Simulation summary

Co3H [P63/mmc] by DFT (r2SCAN) -> density 8.73 g/cm³, cohesive energy 4.08 eV/atom, states at Fermi level 0.56 per eV per atom
AgHg2O2Cl [P6_222, No. 180] by hybrid DFT (HSE06) -> calculated least direct gap 1.58 eV
CrTh2VS6 [P2_1/c, No. 14] by a study of an altermagnet's splitting in HSE06 (with r²SCAN's k-mesh correction) (remark: from a coarse k-mesh) -> mean altermagnetic splitting in HSE06 0.039 eV
TaWS3Se [P3m1, No. 156], Nb-on-Ta substitution, substituted fraction x = 1/4 by PBE+D3(BJ) (remark: doubtful) -> density of states within about 0.4 eV of the Fermi level 0.354 states/eV per atom
NaHF2 [R-3m, No. 166] by DFT (LDA) -> lowest optical phonon at the zone centre (negative if imaginary) 169.5 cm⁻¹
WCo2Al [P4/mmm, No. 123] by DFT-PBEsol -> phonon-limited resistivity at 300 K 9.3 μΩ cm
Zr2Ag [I4/mmm, No. 139], (001)-plane biaxial strain: +0.75% by PET-OMat-S (machine-learned potential) -> lowest optical phonon at the zone centre (negative if imaginary) 109.0 cm⁻¹
HfO2: monoclinic HfO2 with 1 Ag, 1 F and 1 H added, in charge state +2, structure 614fd1 by PBEsol -> energy from the start -0.20 eV
K2NaCrAs2 [Ibam, No. 72] by DFT (r2SCAN) -> density 3.08 g/cm³, cohesive energy 2.53 eV/atom, states at Fermi level 0.24 per eV per atom
RaAg2 [Fd-3m, No. 227] by isotropic Eliashberg theory in PBEsol -> superconducting temperature by isotropic Eliashberg theory 0.0 K
CsMgFeS3 [Cmcm, No. 63] by r²SCAN+rVV10 -> largest atomic moment 3.46 μB, magnetisation 0.00 T, lead of parallel spins over the best other order -222 meV per magnetic atom
Sn2PtS4Se2 [P3m1, No. 156], Sb-on-Se substitution (next to 3 Pt), 25% Sb doping by DFT (LDA) -> calculated gap between filled and empty levels 0.000 eV